Simulation summary

With r2SCAN shifted to the HSE06 gap, we obtain for ordered Sr2NBr0.2Cl0.8 (space group R-3m) a long-wavelength index of refraction of 2.06, an optical dielectric constant of 4.24, a refractive index at 589 nm of 2.17, an optical birefringence (λ → ∞) of 0.010, a birefringence at 589 nm of 0.008 and an Abbe coefficient of 12. Calculations on Co3Al2Si3 (space group P-1) with r2SCAN yield a density ρ of 5.43 g cm⁻³. Calculations on TlNdMgCl6 (space group P-31c) with r2SCAN+rVV10 yield a conduction-band effective mass of 2.00 mₑ. Calculations on amorphous Sb23Ge14Se63 with r2SCAN+rVV10 (remark: a learned potential made the glass; this method failed its lab check; its conductivities tend to be low) yield a vibrational thermal conductivity at 600 K in the Allen–Feldman model of 0.148 W/mK. With r2SCAN + SOC, we obtain for electrons in ordered Mg0.25Hg0.75Te (space group P-43m) (remark: The undoped crystal's own electrons and holes change the coefficient by 10 μV/K or more up to 10¹⁸ per cm³ at 600 K and up to 10¹⁸ at 900 K, and the second set's often at heavier doping and lower temperature too. Those values hang on the gap, and on giving electrons and holes the same relaxation time. r2SCAN usually makes a gap too narrow. HSE06 gives these bands a gap of 0.48 eV) a Seebeck coefficient S at room temperature and doping concentration 1e+18 cm⁻³ of -99 μV/K and a Seebeck coefficient S at room temperature and doping concentration 1e+19 cm⁻³ of -42 μV/K. With r2SCAN, we obtain for Ti5WIn2 (space group I4/mmm) a mean Bader basin volume V_Bader of Ti of 12.8 Å^3, a mean Bader basin volume V_Bader of W of 28.6 Å^3 and a mean Bader basin volume V_Bader of In of 24.8 Å^3. With r2SCAN+rVV10, we obtain for BaCdSbF (space group P4/nmm) a shear modulus G of 24 GPa and a tensile modulus of 60 GPa. With r2SCAN, we obtain for CaLa2H8 (space group Immm) a mean Bader basin volume V_Bader of Ca of 13.4 Å^3, a mean Bader basin volume V_Bader of La of 19.9 Å^3 and a mean Bader basin volume V_Bader of H of 9.3 Å^3. Calculations on CaCu2Si2 (space group P4/nmm) with r2SCAN yield an orbital-resolved DOS at EF for Ca 3d (eV⁻¹ per Ca atom) of 0.27, an orbital-resolved DOS at EF for Cu 3d (eV⁻¹ per Cu atom) of 0.13 and an orbital-resolved DOS at EF for Si 3p (eV⁻¹ per Si atom) of 0.42. Calculations on C12H12BBrCdN8 (space group P4/n) with r2SCAN+rVV10 yield an energy separation between the two highest valence bands of 0.00 eV. With r2SCAN shifted to the HSE06 gap, we obtain for CuIn2S3Cl (space group R-3m) a long-wavelength index of refraction of 2.52, an optical dielectric constant of 6.34, a refractive index at 589 nm of 2.72, an optical birefringence (λ → ∞) of 0.178, a birefringence at 589 nm of 0.183 and an E_onset (direct absorption, α = 1/μm) of 1.55 eV. Calculations on Fr2SnSeS2 (space group C2/m) with r2SCAN+rVV10 yield a mean Bader effective charge QB of Fr of 0.82 e, a mean Bader effective charge QB of Sn of 1.46 e, a mean Bader effective charge QB of Se of -0.98 e and a mean Bader effective charge QB of S of -1.06 e.